DFT results

- RhSbSe5Zr [P2_1/m]: r2SCAN+rVV10 ΔHf -0.79 eV/atom
- H6K2Pt [Fm-3m]: GW (G0W0 from r2SCAN) calculated bandgap 6.69 eV
- La3NpO8Rb3 [R-3m]: r2SCAN+U volume magnetization μ0M 0.11 T
- Sc2CoInC [P4/mmm]: r²SCAN bulk resistivity times mean free path along the axis where the product is largest 25.3 ×10⁻¹⁶ Ω m²
- F2O3Os [P2_1/c]: r2SCAN+rVV10 energy above the hull (EAH) 0.0 meV/atom, cohesive energy 4.51 eV/atom, density ρ 6.02 g/cc, E_form (SOC) -1.352 eV/atom
- Sc6Se3Sn [P2_1/m]: r²SCAN atomic volume 22.5 Å³ per atom
- BaP8 [P-1]: r2SCAN + SOC valence-band spin splitting Δv 0.00 meV, valence-band spin-splitting coefficient α 0.00 eV Å, energy separation of the spin-split conduction bands 0.00 meV, linear spin-splitting coefficient of the conduction band 0.00 eV Å
- Co3Pt3V2 [Pmmm]: r²SCAN calculated band gap with SOC 0.00 eV